Calculated properties

When a Zn dopant on a Sc site in trigonal FrO₈ScSe₂ (P3̄) is calculated with r²SCAN with HSE06 band edges (remark: further charges may be stable), the free-to-bound emission linewidth at 300 K (electron capture in charge state 0) is 0.78 eV.
When Fe on Zn's site in chalcopyrite ZnGeP2 (I-42d) is calculated with r²SCAN with HSE06 band edges, the spectral width of the emission at T = 300 K (h⁺ capture, initial q = -1) is 0.22 eV.